DFT results

Formula  Space group  Functional  Remark  Magnetic moment [μB/formula unit]
Hf$_{2}$Zr$_{2}$TiC$_{3}$N$_{2}$  P$\bar{6}$m2, No. 187  DFT-r2SCAN  -  0.00
CrAl$_{5}$  P$\bar{6}$2m, No. 189  DFT-PBEsol  another spin order may be lower  1.15